First-principles data

We ran r2SCAN+rVV10 on Tl5AgI4Br2 (Amm2) and found that its field gradient Vzz (Ag) is -3.04 ×10²¹ V/m², its field gradient's asymmetry (Ag) is 0.10, its field gradient Vzz (Br) is -5.86 ×10²¹ V/m², its field gradient's asymmetry (Br) is 0.31, its quadrupole coupling size (Br) is 43.7 MHz and its highest NQR line (Br) is 22.2 MHz.
We ran r2SCAN meta-GGA on CaLaAg4Si4 (P4/mmm) and found that its elastic constant (C11) is 155 GPa, its elastic constant (C12) is 46.4 GPa, its elastic constant (C13) is 65.6 GPa, its elastic constant (C33) is 156 GPa, its elastic constant (C44) is 61.0 GPa and its elastic constant (C66) is 43.8 GPa.
When NaSbS2 (R3m) is calculated with TASK, the electron effective mass is 0.31 m_e.
We ran r2SCAN meta-GGA on Nd3Ir (Pnma) (remark: 4f moments left out) and found that its log moment slope with log volume is 5.57 and its hydrostatic bulk modulus is 48.4 GPa.
When LaIn2AlSe6 (C2/c) is calculated with r2SCAN+rVV10, the hole mass (at 10° from a) is 0.50 m_e, the hole mass (along b) is 2.2 m_e and the hole mass (at 10° from the normal to the ab plane) is 2.3 m_e.
We ran r2SCAN meta-GGA on cubic BaOsO3 (under 4 GPa pressure) (remark: without LO-TO splitting) and found that its highest zone-center phonon is 588 cm-1.
When La5Mo4O16 (P1) is calculated with r2SCAN+U, the density is 6.64 g/cm³ and the energy above competing phases is 19 meV/atom.
When Ni3Al4 (Ia-3d) is calculated with r2SCAN meta-GGA, the mean Bader basin volume (Ni) is 21.0 Å³ and the mean Bader basin volume (Al) is 6.9 Å³.
When Ca2ScRuO6 (P21/c) is calculated with r2SCAN meta-GGA, the calculated least direct gap is 1.21 eV and the calculated band gap with spin-orbit coupling is 0.96 eV.
When La3Ta2N6 (I4/mmm) is calculated with r2SCAN meta-GGA, the calculated band gap is 0.00 eV.
We ran r2SCAN meta-GGA on Sr2RhAg (Amm2) and found that its elastic constant (C11) is 60.1 GPa, its elastic constant (C12) is 24.3 GPa, its elastic constant (C13) is 31.7 GPa, its elastic constant (C22) is 56.8 GPa, its elastic constant (C23) is 26.7 GPa and its elastic constant (C33) is 57.0 GPa.
We ran r2SCAN+rVV10 on CdCl2 (0001) [R-3m] deposited on CdTe (110) [F-43m] and found that its work of separation is 0.147 J/m², its shortest distance across is 3.67 Å and its interface dipole is -0.0350 eV.
We ran r2SCAN+rVV10 on ordered ZrTe0.5S1.5 (C2/m) (for T = 300 K) and found that its frequency below which heat is carried (50%) is 40 cm-1 and its frequency below which heat is carried (90%) is 108 cm-1.
We ran r2SCAN meta-GGA on fluorite-type LuH2 and found that its interband ε2 (3 eV) is 7.7 and its interband ε2 (5 eV) is 5.4.
When the AuAg4 (10-11) surface (R-3m) (slab thickness = 7.4 Å) is calculated with EAM (force field), the surface energy is 1.06 J/m2.
When electrons in the conduction band of orthorhombic LaInO3 is calculated with HSE06+SOC, the highest power factor over relaxation time (300 K) is 2.7 ×10¹⁰ W/(m K² s), the highest power factor over relaxation time (600 K) is 7.6 ×10¹⁰ W/(m K² s) and the highest power factor over relaxation time (900 K) is 14 ×10¹⁰ W/(m K² s).